Calculated properties

Ti5VN3 [Cmmm] by r2SCAN → mean net atomic charge of Ti from Bader analysis 1.09 e, mean net atomic charge of V from Bader analysis 0.58 e, mean net atomic charge of N from Bader analysis -2.00 e